r²SCAN+rVV10 and r²SCAN run on AlPSe3S in P1 finished: frequency of the most intense Raman mode = 268 cm^-1, area percentage of the strongest Raman peak = 27, absolute Raman scattering efficiency of the strongest line = 1900 ×10⁻⁹ per cm per sr, total Raman scattering efficiency S = 6900 ×10⁻⁹ per cm per sr, average electronic dielectric constant = 5.80